First-principles data

- Ca6Zn5Ga (space group Cmmm): r²SCAN bulk modulus 38 GPa
- ordered Ga0.4Al0.6Sb (space group I-4m2), neutral Ga monovacancy, 30-atom supercell, referenced to the pure elements: LDA (remark: doubtful: it includes the strain energy of another functional's geometry) formation energy E_f 2.75 eV
- U4ReOsAl6 (space group P-3m1), [0001] axis strained uniaxially by +4.5%: PET-OMat-S (machine-learned potential) ΔE vs. the undeformed cell 17.72 meV per atom, applied uniaxial stress (σ > 0 for tension) 5.866 GPa
- KYS2 (space group R-3m): r2SCAN+rVV10 hole effective mass in the lightest direction 0.64 m_0, m_h* along the heaviest direction 3.73 m_0, splitting between the spin-up and spin-down valence band maxima 0.00 eV, VB1–VB2 splitting at the VBM 0.00 eV